Calculations on amorphous Ni52Hf35Al13 with r²SCAN (remark: a learned potential made the glass; some cells are partly ordered; this method failed its lab check) yield a total thermal conductivity (600 K) of 8.72 W/(m K). Calculations on glassy Ti–Al–B (69 at.% Ti, 25 at.% Al and 6 at.% B) with r²SCAN (remark: a learned potential made the glass; some cells are partly ordered; this method failed its lab check) yield a total thermal conductivity (100 K) of 1.71 W/(m K), a total thermal conductivity (150 K) of 2.43 W/(m K), a total thermal conductivity (200 K) of 3.07 W/(m K), a total thermal conductivity (250 K) of 3.69 W/(m K), a total thermal conductivity (400 K) of 5.52 W/(m K) and a total thermal conductivity (500 K) of 6.75 W/(m K). With r²SCAN, we obtain for glassy W–B (67 at.% W and 33 at.% B) (remark: a learned potential made the glass; this method failed its lab check) a total thermal conductivity (600 K) of 9.50 W/(m K). With r²SCAN, we obtain for glassy La–Ni–P (50 at.% La, 44 at.% Ni and 6 at.% P) (remark: a learned potential made the glass; this method failed its lab check) a total thermal conductivity (600 K) of 7.35 W/(m K). With r²SCAN, we obtain for glassy Mo–Cu–Al (42 at.% Mo, 36 at.% Cu and 22 at.% Al) (remark: a learned potential made the glass; the alloy has partly unmixed; this method failed its lab check) a total thermal conductivity (600 K) of 10.1 W/(m K).